Calculated properties

| crystal | space group | theory | E_hull [meV atom⁻¹] | cohesion energy [eV atom⁻¹] | total density of states (TDOS) at E_F [per eV per atom] | Sommerfeld parameter γ from the bare DOS at E_F [mJ/(mol K²)] | mass density [g/cc] | formation energy with SOC [eV atom⁻¹] |
|---|---|---|---|---|---|---|---|---|
| Ti3Te2Se2 | C2/m | r2SCAN meta-GGA | 0.0 | 4.50 | 0.45 | 7.42 | 5.80 | -1.113 |